{"compound": "TaMo2O6", "space_group": "P42/mnm", "system": "(110) surface", "method": "r²SCAN", "surface energy γ [J/m2]": 1.2}
{"compound": "LuO2(010) slab", "space_group": "C2/m", "system": "7.1 Å thick film", "method": "optB88-vdW", "remark": "doubtful: it includes the strain energy of another functional's geometry", "surface energy γ [J/m2]": 1.7}
{"compound": "F3Rh(100) slab", "space_group": "Pm-3m", "method": "r²SCAN", "surface energy γ [J/m2]": 0.6}
{"compound": "chalcopyrite N2SnZn(101) slab", "system": "a half layer of N termination above Zn, N and Sn", "method": "r²SCAN", "surface energy γ [J/m2]": 2.2}
{"compound": "Dy2O3", "space_group": "P-3m1", "system": "(01-11) surface, ending in O over Dy", "method": "r²SCAN", "surface energy γ [J/m2]": 1.1}
{"compound": "Cu5Ga3Sc2(111) slab", "space_group": "Cmc21", "method": "r²SCAN", "surface energy γ [J/m2]": 1.6}
{"compound": "NiSi2Tb3(102) slab", "space_group": "Pnma", "method": "r²SCAN", "surface energy γ [J/m2]": 1.3}
{"compound": "FNdO(101) slab", "space_group": "Pnma", "method": "r²SCAN+rVV10", "surface energy γ [J/m2]": 1.2}
{"compound": "Y2Cu2Ag", "space_group": "Cmmm", "system": "(010) surface", "method": "r²SCAN", "surface energy γ [J/m2]": 1.1}
{"compound": "Ga(NO2)(NO3)4", "space_group": "I-4", "system": "(321) surface", "method": "r²SCAN+rVV10", "remark": "may be polar", "surface energy γ [J/m2]": 0.3}
{"compound": "Y2Au6Cd", "space_group": "Immm", "system": "(100) surface", "method": "r²SCAN", "surface energy γ [J/m2]": 1.1}
{"compound": "rock salt OSr(100) slab", "space_group": "Fm-3m", "method": "r²SCAN+rVV10", "surface energy γ [J/m2]": 0.8}
{"compound": "MgZrAl", "space_group": "P-62m", "system": "(10-10) surface, 20.4 Å film", "method": "r²SCAN+rVV10", "remark": "doubtful: it includes the strain energy of another functional's geometry", "surface energy γ [J/m2]": 1.8}
{"compound": "BiInS2(11-1) slab", "space_group": "P21/m", "method": "r²SCAN+rVV10", "surface energy γ [J/m2]": 0.3}
{"compound": "Pd6Ag2S", "space_group": "Fm-3m", "system": "(100) surface", "method": "r²SCAN", "surface energy γ [J/m2]": 1.3}
{"compound": "Ag2Na(100) slab", "space_group": "Fd-3m", "system": "a half layer of Ag termination above Na", "method": "r²SCAN", "surface energy γ [J/m2]": 0.7}
{"compound": "Ni3O16Zn10(001) slab", "space_group": "C2/m", "system": "NM calculation", "method": "r²SCAN", "remark": "may be polar", "surface energy γ [J/m2]": 1.4}
{"compound": "B4FeMnNi2(001) slab", "space_group": "Pmm2", "method": "r²SCAN", "surface energy γ [J/m2]": 2.2}
{"compound": "CN4Ta5(20-25) slab", "space_group": "P-6m2", "method": "r²SCAN", "surface energy γ [J/m2]": 3.0}
{"compound": "NbTiV(110) slab", "space_group": "P4/nmm", "system": "6.7 Å thick film", "method": "LDA", "remark": "doubtful: it includes the strain energy of another functional's geometry", "surface energy γ [J/m2]": 2.4}
{"compound": "AgBi5Nb4O18(010) slab", "space_group": "Cm", "method": "r²SCAN+rVV10", "surface energy γ [J/m2]": 1.0}
{"compound": "B2NP", "space_group": "Pmn21", "system": "(100) surface, 4.3 Å film", "method": "PET-MAD-S 1.6 (machine-learned potential)", "surface energy γ [J/m2]": 0.8}
{"compound": "SrBi2O6", "space_group": "P-31m", "system": "(10-11) surface", "method": "r²SCAN", "surface energy γ [J/m2]": 0.8}
{"compound": "AlC2LiN4(211) slab", "space_group": "I-42d", "method": "r²SCAN", "surface energy γ [J/m2]": 0.6}
{"compound": "MgSnO3", "space_group": "R32", "system": "(01-12) surface", "method": "r²SCAN", "surface energy γ [J/m2]": 1.5}
{"compound": "GaInTe3(010) slab", "space_group": "Cc", "system": "12.8 Å thick film", "method": "SCAN+rVV10", "remark": "doubtful: it includes the strain energy of another functional's geometry", "surface energy γ [J/m2]": 0.4}
{"compound": "(SF3)(BF4)", "space_group": "I222", "system": "(310) surface", "method": "r²SCAN+rVV10", "surface energy γ [J/m2]": 0.1}
{"compound": "C3Hf2Zr2(100) slab", "space_group": "C2/m", "system": "a half layer of C termination above Zr", "method": "r²SCAN", "surface energy γ [J/m2]": 2.7}
{"compound": "Sc2BiSe", "space_group": "R-3m", "system": "(10-14) surface, ending in Sc over BiSe", "method": "r²SCAN", "surface energy γ [J/m2]": 0.5}
{"compound": "IrSiTe(100) slab", "space_group": "P21/c", "system": "17.3 Å thick film", "method": "GGA-PBEsol", "surface energy γ [J/m2]": 1.0}
{"compound": "Mg3S2Se(010) slab", "space_group": "Immm", "system": "5.3 Å thick film", "method": "PET-OMAD-S (machine-learned potential)", "surface energy γ [J/m2]": 0.4}
{"compound": "Cu2LaSb2Sr(11-20) slab", "space_group": "P-3m1", "system": "4.4 Å thick film", "method": "GGA-PBEsol", "surface energy γ [J/m2]": 1.0}